formula & space group & case & method & remark & specific surface energy [J/m²] & experimental value \\
\hline
ScTlS2 & No. 156 & (01-11)-oriented surface & r2SCAN+rVV10 & - & 0.53 & - \\
Cu4Li4P3 & No. 164 & (0001)-oriented surface & r2SCAN meta-GGA & - & 0.42 & - \\
marcasite-type OsAs2 & - & (001)-oriented surface & r2SCAN+rVV10 & - & 2.09 & - \\
LiBeP & P4/nmm & (001) surface & r2SCAN meta-GGA & - & 0.43 & - \\
hcp Rh & No. 194 & (0001)-oriented surface, 4.3 Å thick layer & DFT (PBEsol) & - & 2.28 & - \\
AlMgLiH6 & No. 150 & (03-32)-oriented surface & r2SCAN meta-GGA & - & 0.60 & - \\
Mo4GaSe8 & F-43m & (001) surface, 10.1 Å film & SevenNet-l3i5 (machine-learned potential) & - & 0.25 & - \\
CuLi & No. 221 & (110)-oriented surface & r2SCAN+rVV10 & - & 0.89 & - \\
Pt5IrHf2 & No. 189 & (0001)-oriented surface & r2SCAN meta-GGA & - & 1.95 & - \\
AuPd & No. 221 & (110)-oriented surface, 13.7 Å thick layer & DFT (PBE) & - & 1.15 & - \\
BiCe2N2 & No. 139 & (103)-oriented surface & r2SCAN meta-GGA & - & 0.76 & - \\
GaAcGe & No. 119 & (112)-oriented surface & r2SCAN meta-GGA & - & 0.76 & - \\
ordered W0.5Mo0.5 & No. 65 & (010)-oriented surface, 6.7 Å thick layer & WC & doubtful: it includes the strain energy of another functional's geometry & 3.46 & - \\
rock-salt InAs & - & (001)-oriented surface, 8.6 Å thick layer & DFT-LDA & doubtful: it includes the strain energy of another functional's geometry & 0.54 & InAs (F-43m): surface energy 0.43 J/m² (single crystal, (110) face, indentation) \\
SnAu5 & No. 189 & (10-11)-oriented surface & r2SCAN meta-GGA & - & 0.65 & - \\
ordered Hg0.8Zn0.2Te & No. 44 & (100)-oriented surface, 4.5 Å thick layer & optB88-vdW & doubtful: it includes the strain energy of another functional's geometry & 0.26 & - \\
B20 MnSi & - & (001)-oriented surface, 6.7 Å thick layer & DFT (PBEsol) & - & 2.45 & - \\
Mo3N2S6 & No. 38 & (100)-oriented surface, another cut of the same face & r2SCAN+D4 & - & 0.04 & - \\
ZrTlTe2 & No. 156 & (0001)-oriented surface & r2SCAN+rVV10 & - & 0.24 & - \\
Ta6HfMg2O11 & No. 164 & (02-21)-oriented surface & r2SCAN meta-GGA & may be polar & 1.78 & - \\
MoUO6 & No. 11 & (001)-oriented surface & r2SCAN+rVV10 & - & 0.22 & - \\
Sn3Li & No. 139 & (105)-oriented surface & r2SCAN+rVV10 & - & 0.50 & - \\
Heusler TiFe2Si & - & (111)-oriented surface, spin-paired calculation & r2SCAN meta-GGA & may be polar & 3.51 & - \\
hexagonal close-packed Lu & - & (0001)-oriented surface & DFT (PBE) & - & 1.16 & - \\
TcW3 & No. 223 & (110)-oriented surface & r2SCAN meta-GGA & - & 3.67 & - \\
B1 VC & - & (001)-oriented surface, 8.2 Å thick layer & SevenNet-0 (machine-learned potential) & - & 1.51 & VC (Fm-3m): mean surface energy 1.35 J/m² \\
CuSrBaSi & No. 59 & (001)-oriented surface & r2SCAN meta-GGA & - & 0.29 & - \\
Cu2Ni2Co & No. 139 & (110)-oriented surface, 5.2 Å thick layer & PET-OMat-S (machine-learned potential) & - & 2.12 & - \\
CuAl & No. 166 & (10-10)-oriented surface, 6.3 Å thick layer & EAM (force field) & - & 1.39 & - \\
Sn4P3S & No. 221 & (111)-oriented surface & DFT (PBEsol) & - & 0.56 & - \\
aragonite-type LaBO3 & - & (211)-oriented surface & r2SCAN+rVV10 & - & 1.06 & - \\
Ga4Sr & No. 139 & (110)-oriented surface & DFT (PBE) & - & 0.69 & - \\